Simulation summary

Mn₄Rh₄BiSb₃ [P4̄3m] | SevenNet-l3i5 (machine-learned potential) | unit cell volume 232.5 Å³ | number of formula units Z 1 | volume per atom 19.38 Å³